Calculated properties

At the r2SCAN level, Ra2La4CuPtO10 (space group Cmmm) shows an effective valence band density of states (300 K) of 3.6e+20 cm⁻³, an E(VB) − E(VB−1) in the spin channel of the valence-band maximum of 0.01 eV and an energy separation between the spin-up and spin-down valence-band maxima of 0.06 eV.
According to r²SCAN + SOC, SnGe4Te4Se (space group R3m) (remark: The undoped crystal's own electrons and holes change the coefficient by 10 μV/K or more up to 10¹⁸ per cm³ at 600 K and up to 10¹⁹ at 900 K, and the second set's often at heavier doping and lower temperature too. Those values hang on the gap, and on giving electrons and holes the same relaxation time. r2SCAN usually makes a gap too narrow. HSE06 gives these bands a gap of 0.61 eV) has an undoped a-axis Seebeck coefficient at 300 K of 197 μV/K, an undoped a-axis Seebeck coefficient at 600 K of 80 μV/K and an undoped a-axis Seebeck coefficient at 900 K of 40 μV/K.
At the HSE06 level, Ba<sub>2</sub>Y<sub>2</sub>AgAuSe<sub>2</sub>Te<sub>4</sub> (space group Amm2, No. 38) (remark: doubtful: it includes the strain energy of another functional's geometry) shows a formation enthalpy of -1.57 eV atom⁻¹.
According to r²SCAN with HSE06 band edges, a S self-interstitial (S<sub>i</sub>) in CuAu-type copper indium disulfide (at the defect's most favorable μ limit) (remark: further charges may be stable) has a defect formation enthalpy with the Fermi energy at midgap of 1.78 eV.
According to r²SCAN+rVV10 shifted to the HSE06 gap, PuBr<sub>2</sub>Cl<sub>5</sub> (space group C2/m, No. 12) has a theoretical energy difference ΔE (absorption onset minus band gap) of 0.11 eV, a direct absorption onset at α = 10 μm⁻¹ of 2.22 eV, a direct absorption coefficient at 589 nm of 3.8 per μm and an ideal solar cell efficiency η (thickness L = 0.5 μm, direct absorption) of 28.0 %.
At the r2SCAN level, intermetallic MgNiRh<sub>4</sub>Al<sub>2</sub> (space group P4/mmm, No. 123) shows an unsigned quadrupole coupling constant (QCC) of Ni of 5.69 MHz, a highest-frequency Ni NQR line of 2.84 MHz, a main component V<sub>zz</sub> of the EFG tensor at Rh of 0.55 ×10²¹ V/m² and a Rh quadrupolar asymmetry parameter η<sub>Q</sub> of 0.34.
At the r2SCAN level, the (100) face of ScHfSb (scandium hafnium antimonide) (space group P4/nmm, No. 129) (top layer ScHfSb, then ScHfSb) shows an E<sub>surf</sub> of 1.44 J/m².
At the r2SCAN level, YSc<sub>2</sub>AlN<sub>4</sub> (yttrium scandium aluminum nitride) (space group Cm, No. 8) shows a harmonic average of the effective mass of holes over crystal directions of 0.506 m_0, a polycrystalline shear modulus in the Voigt-Reuss-Hill approximation of 122.5 GPa, a Young's modulus (Voigt–Reuss–Hill average) of 300.2 GPa, a polycrystalline Poisson's ratio ν (Hill average) of 0.225 and a speed of sound (longitudinal, polycrystalline) of 8.595 km/s.
According to GFN1-xTB (tight binding), Cu4ICl3 (space group P-43m) has a B<sub>0</sub> of 57 GPa.
According to r2SCAN, SrIrSi3 (space group I4mm) has a plasma energy ħω_p of 4.30 eV, an rms Fermi velocity ⟨v_F²⟩^(1/2) of 6.04 ×10⁵ m/s, a λ × ρ<sub>0</sub> of 17.1 ×10⁻¹⁶ Ω m², a minimum plasma frequency of 4.03 eV, a highest plasma frequency ω<sub>p</sub> in any direction of 4.79 eV and an electrical resistivity times electron mean free path (ρ·λ) for transport along the best axis of 13.7 ×10⁻¹⁶ Ω m².
At the r²SCAN+U level, NaCuNi<sub>3</sub>O<sub>8</sub> (sodium copper nickel oxide) (space group R-3m, No. 166) shows a formation enthalpy of -0.90 eV atom⁻¹.
According to PBEsol, TiV<sub>5</sub>Al<sub>2</sub>C<sub>4</sub> (titanium vanadium aluminum carbide) (space group P3m1, No. 156) has a lowest optical phonon frequency at Γ (imaginary shown as negative) of 83.50 cm⁻¹, a basal-plane resistivity due to electron-phonon scattering at 300 K of 15.56 μΩ-cm, a c-axis resistivity due to electron-phonon scattering at 300 K of 98.78 μΩ-cm, an electron-phonon coupling constant λ of 0.224 and an electron mean free path λ (300 K) of 8.739 nm.
At the r2SCAN level, Ti<sub>6</sub>CO<sub>3</sub>N<sub>2</sub> (space group C2/m, No. 12) shows a main component V<sub>zz</sub> of the EFG tensor at C of 0.27 ×10²¹ V/m², a C quadrupolar asymmetry parameter η<sub>Q</sub> of 0.17, a main component V<sub>zz</sub> of the EFG tensor at N of 0.52 ×10²¹ V/m², a N quadrupolar asymmetry parameter η<sub>Q</sub> of 0.09, an unsigned quadrupole coupling constant (QCC) of N of 0.259 MHz and a highest-frequency N NQR line of 0.200 MHz.
At the r2SCAN level, intermetallic Y<sub>2</sub>Ru<sub>2</sub>In (space group P4/mbm, No. 127) shows a plasma energy ħω_p of 2.99 eV, an rms Fermi velocity ⟨v_F²⟩^(1/2) of 3.65 ×10⁵ m/s, a λ × ρ<sub>0</sub> of 24.1 ×10⁻¹⁶ Ω m², a minimum plasma frequency of 2.62 eV, a highest plasma frequency ω<sub>p</sub> in any direction of 3.61 eV and an electrical resistivity times electron mean free path (ρ·λ) for transport along the best axis of 18.5 ×10⁻¹⁶ Ω m².
At the r2SCAN level, the (0001) face of chromium gallium carbide (Cr<sub>2</sub>GaC) (space group P6<sub>3</sub>/mmc, No. 194) (top layer Ga, then Cr) shows a workfunction of 4.88 eV.
According to PBEsol, YGaAl<sub>2</sub>N<sub>4</sub> (yttrium gallium aluminum nitride) (space group Pmm2, No. 25) (+1.2% [010] uniaxial strain) has a V/N of 12.3 Å³/atom.